Simulation summary

- Sr3BiRhO6 in #167: r2SCAN meta-GGA static ε_r 20.1
- Fe3RuRh6 in #11: r2SCAN meta-GGA formation enthalpy -0.07 eV per atom